[HSE06 hybrid DFT] Cd₄BeS₄Se (space group No. 160): conventional cell volume (hexagonal axes, Z = 3) = 716.0 Å³
[r2SCAN meta-GGA] Cd₃Se₂Te (space group No. 119): volume of the unit cell = 371.1 Å³, number of formula units Z = 2
[HSE06 hybrid DFT] Cd₄S₃Se (space group No. 31): unit cell volume = 421.3 Å³, number of formula units Z = 2, volume per atom = 26.33 Å³
[rMS-RPBEl] CaNi₃Si₂ (space group No. 191): unit cell volume (6 atoms) = 84.18 Å³
[SCAN] Ba₂AuO₂Br (space group No. 166): cell volume (hexagonal axes) = 483.7 Å³, number of atoms in the cell = 18
[PET-OMat-S (machine-learned potential)] Co₆Ni₂AgAl₆ (space group No. 69): unit cell volume (Z = 4) = 740.6 Å³, volume per atom = 12.34 Å³
[HSE06 hybrid DFT] Sc₂ZnAl (space group No. 123): unit cell volume (Z = 1) = 76.08 Å³
[GGA-PBE] InScN₂ (space group No. 156): unit-cell volume = 60.82 Å³, number of formula units Z = 1